{"compound": "MgCd2ZnO4", "space_group": "Pmm2", "method": "MGGAC", "theoretical band gap [eV]": 0.6}
{"compound": "VW₂MnB₄", "space_group": "Pmm2, #25", "method": "phonons alone in PBEsol, with the spins held in order, at 300 K", "phonon-limited mean free path of electrons at 300 K [nm]": 6.5, "phonon-limited resistivity at 300 K [μΩ cm]": 19.44}